Calculated properties

[r²SCAN] CoMgZn11 (space group C2/m): magnetic moment = 0.00 μB/formula unit